Computed values

| Formula | Symmetry | Theory | Result |
|---|---|---|---|
| (NH4)2SrFe(CN)6 | P21/c | r2SCAN+rVV10 | gap slope with pressure 10.7 meV/GPa; calculated gap slope with log volume -0.37 eV; calculated least direct gap slope with log volume -0.37 eV; hydrostatic bulk modulus 34.9 GPa |
| C12H10N2O5Pb | Cc, No. 9 | r2SCAN+rVV10 | gap slope with pressure -175 meV/GPa; calculated gap slope with log volume 3.45 eV; calculated least direct gap slope with log volume 3.21 eV; hydrostatic bulk modulus 19.7 GPa |
| Hf2Se3S | Pmn21 | r2SCAN+rVV10 | gap slope with pressure -66.5 meV/GPa; calculated gap slope with log volume 1.83 eV; calculated least direct gap slope with log volume 2.22 eV; hydrostatic bulk modulus 27.5 GPa |
| Zn2V3O8 | P6_3mc, No. 186 | r2SCAN+U | gap slope with pressure -6.6 meV/GPa; calculated gap slope with log volume 1.06 eV; calculated least direct gap slope with log volume 1.29 eV; log moment slope with log volume 0.25; hydrostatic bulk modulus 160 GPa |
| zeta-Nb2O5 | - | r2SCAN | gap slope with pressure 27.4 meV/GPa; calculated gap slope with log volume -3.04 eV; calculated least direct gap slope with log volume -2.27 eV; hydrostatic bulk modulus 111 GPa |
| Ba2MnS3 | Pnma, No. 62 | r2SCAN+rVV10 | gap slope with pressure -47.9 meV/GPa; calculated gap slope with log volume 2.31 eV; calculated least direct gap slope with log volume 2.31 eV; log moment slope with log volume 0.09; hydrostatic bulk modulus 48.2 GPa |
| CsIn3 | I-4m2, No. 119 | r2SCAN | gap slope with pressure 64.5 meV/GPa; calculated gap slope with log volume -1.63 eV; calculated least direct gap slope with log volume -1.95 eV; hydrostatic bulk modulus 25.4 GPa |
| C8H4O4Zn | P21/c | r2SCAN+rVV10 | gap slope with pressure -75.4 meV/GPa; calculated gap slope with log volume 1.25 eV; calculated least direct gap slope with log volume 1.03 eV; hydrostatic bulk modulus 16.5 GPa |
| Sr2CuGaO3S | P4/nmm, No. 129 | r2SCAN | gap slope with pressure 89.2 meV/GPa; calculated gap slope with log volume -9.15 eV; calculated least direct gap slope with log volume -9.15 eV; hydrostatic bulk modulus 103 GPa |
| BaMo2(P2O7)2 | C2/c | r2SCAN+U | gap slope with pressure 66.9 meV/GPa; calculated gap slope with log volume -3.92 eV; log moment slope with log volume 0.01; hydrostatic bulk modulus 58.6 GPa |
| C10H9ClO2 | P-1, No. 2 | r2SCAN+rVV10 | gap slope with pressure -112 meV/GPa; calculated gap slope with log volume 1.39 eV; calculated least direct gap slope with log volume 1.04 eV; hydrostatic bulk modulus 12.4 GPa |
| Ca3Ga2N4 | C2/c, No. 15 | r2SCAN | gap slope with pressure 46.1 meV/GPa; calculated gap slope with log volume -5.36 eV; calculated least direct gap slope with log volume -5.36 eV; hydrostatic bulk modulus 116 GPa |